Computed values

glassy GeSbTe (atomic ratio Ge:Sb:Te = 34:36:30) by r2SCAN+rVV10 (remark: a learned potential made the glass) -> S_vib(300 K) 5.44 k_B per atom, zero-point energy 21.3 meV/atom
CuIrTe4 in C2/m by r2SCAN+rVV10 -> hull distance 42 meV/atom, cohesive energy (E_coh) 3.79 eV per atom, DOS at the Fermi level 0.38 per eV per atom, unrenormalized Sommerfeld coefficient γ_0 5.34 mJ/(mol K²), ρ 8.74 g/cm^3, formation energy with SOC -0.161 eV per atom